DFT results

ZrTiNb2N4 (space group I-4m2) was studied in PET-MAD-S 1.6 (machine-learned potential), where its lowest optical phonon at the zone centre (negative if imaginary) equals -142.2 cm⁻¹.